Simulation summary

Calculations on TiOsIrGa (F-43m) with r²SCAN yield a conventional cell volume (16 atoms) of 226.2 Å³. Calculations on In3AlP2Sb2 (Pmm2) with PET-OMat-S+D3(BJ) (machine-learned potential) yield a conventional cell volume of 227.8 Å³ and a number of formula units Z of 1. With r²SCAN, we obtain for Hf3ScC4 (P2/m, #10) a unit-cell volume of 412.2 Å³ and a number of atoms in the cell of 32. With SCAN+rVV10, we obtain for Ga3B3N4As2 (Amm2) a unit-cell volume (24 atoms) of 335.6 Å³. Calculations on TaZrN3 (Cmcm, #63) with r²SCAN yield a conventional cell volume (20 atoms) of 223.4 Å³. Calculations on RbF (F-43m) with SCAN yield a unit cell volume of 239.9 Å³ and a number of formula units Z of 4. With GGA-PBE, we obtain for BeH3PO3 (I2_12_12_1, #24) a volume of the conventional unit cell of 463.0 Å³ and a number of formula units Z of 4. With r²SCAN, we obtain for BaCo2F6 (P-31m) a conventional cell volume of 140.2 Å³ and a number of formula units Z of 1. Calculations on GeAs2Te4 (R-3m, #166) with rVV10 yield a volume of the unit cell (hexagonal axes, 21 atoms) of 614.4 Å³. Calculations on Mo3Y2Ge4 (Pnma, #62) with r²SCAN yield a unit-cell volume (Z = 4) of 637.9 Å³. Calculations on CdSe (P4_2/mnm, #136) with LDA yield a unit cell volume (8 atoms) of 227.2 Å³ and a volume per atom of 28.40 Å³. With r²SCAN, we obtain for antifluorite Be2C a cell volume V of 80.67 Å³, a number of atoms in the cell of 12 and a volume per atom of 6.723 Å³. With r²SCAN, we obtain for AlInSc2N4 (R-3m, #166) a volume of the unit cell (hexagonal axes) of 263.4 Å³, a number of atoms in the cell of 24 and a volume per atom of 10.98 Å³. Calculations on Nb2Re2S7Te (Pm) with rVV10 yield a conventional cell volume of 239.2 Å³, a number of formula units Z of 1 and a volume per atom of 19.93 Å³. Calculations on Bi3AuCu2Sr6 (Immm, #71) with r²SCAN yield a conventional cell volume (Z = 2) of 752.9 Å³. Calculations on cubic BaZrO3 (Pm-3m) with RPBE yield a conventional cell volume of 77.80 Å³ and a number of atoms in the cell of 5. With r²SCAN, we obtain for Sn2Si2CGe3 (Cmm2) a volume of the conventional unit cell (16 atoms) of 340.4 Å³. With revTPSS, we obtain for AgTe (Pnma) (remark: it relaxed far from the starting structure) a cell volume V (32 atoms) of 785.0 Å³ and a volume per atom of 24.53 Å³. Calculations on galena (PbS) with LDA yield a conventional cell volume of 196.1 Å³ and a number of formula units Z of 4. With r2SCAN+rVV10, we obtain for Ga2Te3 (P4_2/mnm, #136) a volume of the conventional unit cell of 637.2 Å³ and a number of formula units Z of 4. Calculations on Ga3AgBa (I4mm, #107) with GGA-PBEsol yield a volume of the conventional unit cell of 222.4 Å³, a number of formula units Z of 2 and a volume per atom of 22.24 Å³. With HSE06+D3, we obtain for InSeI (Pnma) a volume of the conventional unit cell (12 atoms) of 394.1 Å³. Calculations on BiSbO2F2 (Pnma, #62) with r2SCAN+rVV10 yield a unit cell volume (24 atoms) of 343.2 Å³. Calculations on Ga2SrBa2 (Immm, #71) with r²SCAN yield a unit cell volume (10 atoms) of 361.4 Å³ and a volume per atom of 36.14 Å³. With r²SCAN, we obtain for Ca2MnAlS5 (Cmc21) a unit cell volume (36 atoms) of 748.1 Å³ and a volume per atom of 20.78 Å³. Calculations on Bi4SnSr3 (Pmn2_1, #31) with r2SCAN+rVV10 yield a cell volume V of 534.7 Å³ and a number of formula units Z of 2. Calculations on SrCeAs2 (P63/mmc) with r2SCAN+rVV10 yield a cell volume V (Z = 2) of 226.8 Å³ and a volume per atom of 28.35 Å³. Calculations on PtCaP (P6_3/mmc, #194) with GGA-PBEsol yield a unit cell volume (6 atoms) of 117.4 Å³ and a volume per atom of 19.57 Å³. With r²SCAN, we obtain for TiN a unit-cell volume (8 atoms) of 75.82 Å³. With GGA-PBEsol, we obtain for AlGaPSb (Pmm2, #25) a unit cell volume (4 atoms) of 97.34 Å³. Calculations on Ta3HfC4 (C2/m, #12) with PET-OMat-S (machine-learned potential) yield a conventional cell volume of 184.1 Å³ and a number of atoms in the cell of 16. With r2SCANh, we obtain for CuLaS2 (P2_1/c, #14) a conventional cell volume of 332.2 Å³ and a number of atoms in the cell of 16.